Computed values

MgF2 [Pbcn, no. 60] by r2SCAN meta-GGA → average total dielectric constant (electronic + ionic) 5.3, mean polar phonon frequency 68 meV, average phonon energy ⟨ħω⟩ 41 meV; vs experiment: MgF2 (P42/mnm): static permittivity 5 (bulk value)